When orthorhombic Al₄GeS₇ (Pmn2₁) is calculated with r2SCAN meta-GGA (remark: signs depend on the cell's orientation), the e15 is 0.31 C/m², the e24 is 0.22 C/m², the e31 is -0.04 C/m², the e32 is 0.12 C/m² and the e33 is 0.47 C/m². We ran r2SCAN+rVV10 on YAgSe2 (R-3m) and found that its in-plane (ab) electron effective mass is 0.92 m_e and its electron effective mass me* along the c direction is 0.15 m_e. When monoclinic RbCaVS₄ (P2₁/m) is calculated with r2SCAN+rVV10, the avg. Bader vol. (Rb) is 27.9 Å³, the avg. Bader vol. (Ca) is 13.7 Å³, the avg. Bader vol. (V) is 9.4 Å³ and the avg. Bader vol. (S) is 32.7 Å³. When orthorhombic Rh₄PtGa (Cmmm) is calculated with r2SCAN meta-GGA, the avg. Bader charge (Rh) is -0.06 e, the avg. Bader charge (Pt) is -0.56 e and the avg. Bader charge (Ga) is 0.79 e. When rhombohedral CsAcTeSe (R3m) (uniaxial strain ∥ [112̄0]: +0.5%) is calculated with MACE-MPA-0 (machine-learned potential), the volume is 43.8 Å^3/atom. When tetragonal PrIr₂Ge₂ (P4/nmm) is calculated with r2SCAN meta-GGA, the Pr c-axis RMS displacement at 298 K is 0.077 Å, the rms thermal displacement of Pr atoms normal to the c axis at 298 K is 0.081 Å, the Ir c-axis RMS displacement at 298 K is 0.070 Å, the rms thermal displacement of Ir atoms normal to the c axis at 298 K is 0.073 Å, the Ge c-axis RMS displacement at 298 K is 0.077 Å and the rms thermal displacement of Ge atoms normal to the c axis at 298 K is 0.075 Å. When Rb3RhH6 (Fm-3m) is calculated with DFT-LDA, the Voigt-Reuss-Hill Poisson ratio ν_VRH is 0.254, the longitudinal wave speed cL in a polycrystal is 3.627 km s⁻¹, the transverse sound velocity vt of the polycrystalline aggregate is 2.083 km s⁻¹ and the θD from elastic constants is 278.0 K. When tetragonal LaHO (P4/nmm) is calculated with HSE06 hybrid DFT, the calculated bandgap is 3.41 eV. When a neutral H interstitial in Y8Si3Te3Se (R-3m) (30-atom cell) is calculated with r2SCAN meta-GGA, the N(E) within ~0.4 eV of EF is 0.353 states/eV per atom. We ran r2SCAN+rVV10 on triclinic C₁₁H₉Cl₂N₃O₅ (P1̄) and found that its DOS effective mass md* of the conduction band is 13 m_e, its conduction-band effective DOS at 300 K is 1.2e+21 per cm³, its energy offset of the second conduction band from the first is 0.07 eV, its valence band DOS mass is 17 m_e, its hole effective density of states (Nv) at 300 K is 1.7e+21 per cm³ and its energy offset between the first and second valence bands is 0.04 eV. We ran r2SCAN meta-GGA on monoclinic Ca₂CrN₂ (C2/m) and found that its avg. Bader vol. (Ca) is 13.3 Å³, its avg. Bader vol. (Cr) is 17.9 Å³ and its avg. Bader vol. (N) is 16.6 Å³. We ran r2SCAN meta-GGA on La3Ce2PuN6 (C2/m) and found that its net magnetic moment μ is 0.48 μB per atom. When rhombohedral CsRb₂AlF₆ (R3̄m) is calculated with r2SCAN meta-GGA, the energy offset between the first and second valence bands is 0.00 eV. When Sr2Cu2O5 (Pbam) (at 300 K) is calculated with r2SCAN meta-GGA, the frequency at 50% cumulative lattice thermal conductivity is 71 cm-1 and the frequency at 90% cumulative lattice thermal conductivity is 188 cm-1. We ran DFT (PBEsol) on cubic Ce₃FeSn (Pm3̄m) and found that its volume is 24.8 Å^3/atom. We ran r2SCAN meta-GGA on the (11-1) surface of Ga3AlN4 (Cm) (ending in GaAlN2 over Ga2N2, from the bulk band edges) and found that its surface electron affinity (EA) is 3.08 eV.